Simulation summary

At the r2SCAN+rVV10 level, Cmc21 WP2(010) on C2/c Nb2O5(001) (remark: this method failed a lab check: work of separation) shows an ideal work of separation (W_sep) of 0.693 J m-2.